CsKAuBi (space group Ama2) by r2SCAN+rVV10 -> net magnetic moment 0.00 μB/formula unit
trigonal Pt7Ni2 (space group P-31m) by DFT-r2SCAN -> net magnetic moment 0.00 μB per formula unit
orthorhombic CaFeO5As (space group P212121) by r2SCAN+U -> net moment per formula unit 0.00 μB
monoclinic YCe2Tl3S6 (space group C2/m) by r2SCAN+rVV10 -> magnetic moment 2.00 μB per formula unit